First-principles data

CdHgZn₂Se₄ in P-42m, +3% shear strain between [110] and [001] by r2SCAN → E_strain 2.055 meV/atom, shear stress 0.853 GPa
wurtzite AlN, -2.4% biaxial strain in the (11-20) plane by vdW-DF2 → E_strain 15.80 meV/atom, mean in-plane stress (negative in compression) -9.544 GPa
inverse perovskite Ba₃GeO in Pnma, +2.4% shear strain between [001] and [100] by PET-OMAD-S (machine-learned potential) → E_strain 1.258 meV/atom, shear stress 0.496 GPa
SrRu₂O₆ in P-31m, +1.6% biaxial strain in the (10-10) plane by GAM → E_strain 2.247 meV/atom, mean in-plane stress (negative in compression) 1.881 GPa
Ba3Mn2FeO9 in P3m1, +1.5% biaxial strain in the (0001) plane by r2SCAN (remark: doubtful) → E_strain 4.848 meV/atom
IrCu₈ in I4/mmm, +1.5% uniaxial strain along [110], other dimensions held by PET-MAD-S 1.6 (machine-learned potential) → E_strain 1.611 meV/atom, axial stress under uniaxial loading (tensile positive) 2.889 GPa
Ni₃CuAl₂ in P3m1, -2.4% biaxial strain in the (11-20) plane by EAM (force field) (remark: doubtful: it relaxed to a cell whose proportions differ from the given one's by over 8%) → E_strain 6.035 meV/atom, mean in-plane stress (negative in compression) -3.288 GPa
zincblende BeSe, +3% shear strain between [001] and [110] by r2SCAN → E_strain 3.398 meV/atom, shear stress 2.103 GPa
YSc₄GaN₆ in P2/m, +4.5% uniaxial strain along [100], other dimensions held by SevenNet-l3i5 (machine-learned potential) → E_strain 23.36 meV/atom, axial stress under uniaxial loading (tensile positive) 13.42 GPa
Ti₂Ni₃ in Cmcm, +2% uniaxial strain along [100] by MEAM (force field) (remark: doubtful: it relaxed to a cell whose proportions differ from the given one's by over 8%) → E_strain 0.963 meV/atom, axial stress under uniaxial loading (tensile positive) 1.118 GPa
Cu₂Ga₃ in P-3m1, +2.25% uniaxial strain along [0001], other dimensions held by PET-OMAD-S (machine-learned potential) → E_strain 2.925 meV/atom, axial stress under uniaxial loading (tensile positive) 2.735 GPa
Bi₃SbS₂Te₄ in R3m, -3.6% biaxial strain in the (0001) plane by MACE-MPA-0+D3(BJ) (machine-learned potential) → E_strain 16.10 meV/atom, mean in-plane stress (negative in compression) -2.394 GPa
In₂SnS in I-42d, +2.25% uniaxial strain along [110], other dimensions held by HSE06 → E_strain 4.038 meV/atom, axial stress under uniaxial loading (tensile positive) 1.718 GPa
δ-GaSe, +1% uniaxial strain along [11-20] by rVV10 → E_strain 0.609 meV/atom, axial stress under uniaxial loading (tensile positive) 0.758 GPa
YScAu₂Ge₂ in P3m1, +0.8% biaxial strain in the (0001) plane by PBEsol → E_strain 1.910 meV/atom, mean in-plane stress (negative in compression) 1.982 GPa
MgZnGeS₄ in I-4, +1.2% uniaxial strain along [110] by PET-OMat-S+D3(BJ) (machine-learned potential) → E_strain 0.592 meV/atom, axial stress under uniaxial loading (tensile positive) 0.751 GPa
Ba2Cu4Sn3Bi in P-4m2, -1% biaxial strain in the (100) plane by r2SCAN → E_strain 1.559 meV/atom, mean in-plane stress (negative in compression) -1.032 GPa
Cs₂LiRhF₆ in P-3m1, -1% uniaxial strain along [11-20] by PBEsol → E_strain 0.201 meV/atom, axial stress under uniaxial loading (tensile positive) -0.373 GPa
Bi₂S₃ in Pccn, +0.8% biaxial strain in the (001) plane by MACE-MPA-0 (machine-learned potential) → E_strain 0.566 meV/atom, mean in-plane stress (negative in compression) 0.373 GPa
LiIrSe₂ in R-3m, +1.5% biaxial strain in the (11-20) plane by PBEsol → E_strain 2.724 meV/atom, mean in-plane stress (negative in compression) 1.570 GPa
orthorhombic-I ZrO2 in Pbca, +0.8% biaxial strain in the (001) plane by PET-OMAD-S (machine-learned potential) → E_strain 1.599 meV/atom, mean in-plane stress (negative in compression) 2.904 GPa
K₂AgCl in Cmcm, +6.75% shear strain between [001] and [100] by r2SCAN → E_strain 5.925 meV/atom, shear stress 0.830 GPa
TiCo₂NiSi₅ in P3m1, +1.6% uniaxial strain along [11-20], other dimensions held by MACE-MPA-0 (machine-learned potential) → E_strain 2.725 meV/atom, axial stress under uniaxial loading (tensile positive) 3.925 GPa
wurtzite MgSe, -4.5% biaxial strain in the (10-10) plane, other dimensions held by r2SCAN+rVV10 → E_strain 40.86 meV/atom, mean in-plane stress (negative in compression) -5.967 GPa